Simulation summary

hexagonal Co₃Th₇ in P6₃mc, hexagonal by r2SCAN -> ΔH_f -0.14 eV atom⁻¹
monoclinic BePbGeO₄ in Cc, monoclinic by PBEsol -> ΔH_f -1.89 eV atom⁻¹
triclinic K₂MgMo₂O₈·2H₂O in P1̄, triclinic by r2SCAN -> ΔH_f -1.99 eV atom⁻¹
tetragonal GaNiBi₂O₆ in P4mm, tetragonal by r2SCAN+U -> ΔH_f -1.38 eV atom⁻¹
RbMnCrS2 in P42/mmc by r2SCAN -> ΔH_f -1.10 eV atom⁻¹
Tl2ICl in P4/mmm by r2SCAN+rVV10 -> ΔH_f -0.95 eV atom⁻¹
LuAg4Zn2 in I4/mmm by r2SCAN -> ΔH_f -0.14 eV atom⁻¹
tetragonal GeAs in I4mm, tetragonal by r2SCAN+rVV10 -> ΔH_f 0.06 eV atom⁻¹
hexagonal ThBaN₂ in P6₃/mmc, hexagonal by r2SCAN+rVV10 -> ΔH_f -1.49 eV atom⁻¹
monoclinic SnCs₃F₅ in Pc, monoclinic by r2SCAN+rVV10 -> ΔH_f -2.83 eV atom⁻¹
Li2Ni3RuO8 in R-3 by r2SCAN+U -> ΔH_f -1.34 eV atom⁻¹
Heusler TiFe2Sn in Fm-3m by MACE-MPA-0 (machine-learned potential) -> ΔH_f -0.25 eV atom⁻¹
NaPa2TaO8 in I-42m by r2SCAN+rVV10 -> ΔH_f -3.45 eV atom⁻¹
rhombohedral BeIr₂ in R3̄m, rhombohedral by optB86b-vdW -> ΔH_f -0.15 eV atom⁻¹
double perovskite NbAlSr₂O₆ by HSE06 -> ΔH_f -3.10 eV atom⁻¹
TiCoRuGa in F-43m by r2SCAN -> ΔH_f -0.60 eV atom⁻¹
hexagonal TaVC₂ in P6̄m2, hexagonal by AM05 -> ΔH_f -0.34 eV atom⁻¹
tetragonal In₄P₃As in I4̄2m, tetragonal by LDA -> ΔH_f -0.22 eV atom⁻¹
Tl4MoO5 in C2 by r2SCAN -> ΔH_f -1.33 eV atom⁻¹
tetragonal Ta₂SrKO₆ in P4/mmm, tetragonal by r2SCAN -> ΔH_f -3.08 eV atom⁻¹
tetragonal Al₂CaS₄ in I4̄, tetragonal by PET-OMat-S (machine-learned potential) (remark: doubtful: it relaxed to a cell whose proportions differ from the given one's by over 8%) -> ΔH_f -1.38 eV atom⁻¹
rhombohedral FeMnSe₂ in R3m, rhombohedral by r2SCAN -> ΔH_f -0.60 eV atom⁻¹
CuZnP in F-43m by HSE06 -> ΔH_f -0.19 eV atom⁻¹
K2V3O5 in Cm by r2SCAN+U -> ΔH_f -2.18 eV atom⁻¹
monoclinic CuCs₄O₄ in C2/m, monoclinic by PBE -> ΔH_f -0.94 eV atom⁻¹
PbBrF in P4/nmm by PBE -> ΔH_f -1.66 eV atom⁻¹
alpha-WB by PBE -> ΔH_f -0.37 eV atom⁻¹; vs expt.: formation enthalpy = -71.1 kJ/mol, or -0.368 eV/atom (tetragonal, 298 K)
Th2ReN3 in Immm by r2SCAN+rVV10 -> ΔH_f -1.46 eV atom⁻¹
CsAsF4 in P21 by r2SCAN -> ΔH_f -2.58 eV atom⁻¹
orthorhombic CoFeSi₄ in Imma, orthorhombic by revPBE (remark: doubtful: it includes the strain energy of another functional's geometry) -> ΔH_f -0.33 eV atom⁻¹
HfTi2Ni9 in R-3m by PBE -> ΔH_f -0.48 eV atom⁻¹
rhombohedral AlMgLi₅Si in R3m, rhombohedral by r2SCAN -> ΔH_f -0.16 eV atom⁻¹